[r²SCAN] CaHfNi2 (P4/mmm): nearest neighbours (Hf–Ni) = 2.64 Å, nearest neighbours (Ca–Ni) = 3.10 Å
[r2SCAN+rVV10] Rb3PbMg2Cl9 (P-3m1): nearest neighbours (Mg–Cl) = 2.47 Å, nearest neighbours (Pb–Cl) = 2.80 Å, nearest neighbours (Rb–Cl) = 3.59 Å
[r²SCAN] Ca3La3Pt4 (Amm2): nearest neighbours (Ca–Pt) = 3.04 Å, nearest neighbours (La–Pt) = 3.05 Å
[r2SCAN+U] CoFe3V2(PO4)6 (P1): nearest neighbours (P–O) = 1.51 Å, nearest neighbours (Co–O) = 1.87 Å, nearest neighbours (Fe–O) = 1.90 Å, nearest neighbours (V–O) = 2.03 Å
[r²SCAN] LaIr2Zn3 (P6/mmm): nearest neighbours (Ir–Zn) = 2.57 Å, nearest neighbours (La–Ir) = 3.00 Å
[r²SCAN] PdAgAu (C2/m): nearest neighbours (Pd–Au) = 2.82 Å, nearest neighbours (Ag–Ag) = 2.83 Å
[r2SCAN+U] Cu6MgOF11 (P1): nearest neighbours (Cu–F) = 1.86 Å, nearest neighbours (Cu–O) = 1.91 Å, nearest neighbours (Mg–F) = 1.93 Å
[r²SCAN] LaTiPt2Al (I-4m2): nearest neighbours (Pt–Al) = 2.58 Å, nearest neighbours (Ti–Pt) = 2.58 Å, nearest neighbours (La–Pt) = 3.25 Å
[r²SCAN] Fe6ZnP4 (Amm2): nearest neighbours (Fe–P) = 2.18 Å, nearest neighbours (Zn–P) = 2.63 Å
[r²SCAN] TaNb3Zn8 (P3m1): nearest neighbours (Zn–Zn) = 2.43 Å, nearest neighbours (Nb–Zn) = 2.91 Å, nearest neighbours (Ta–Zn) = 2.91 Å
[r²SCAN] BaSr5 (P-62m): nearest neighbours (Sr–Sr) = 4.32 Å, nearest neighbours (Ba–Sr) = 4.35 Å
[r2SCAN+rVV10] Rb2USb2Se6 (C2/m): nearest neighbours (U–Se) = 2.83 Å, nearest neighbours (Sb–Se) = 2.86 Å, nearest neighbours (Rb–Se) = 3.42 Å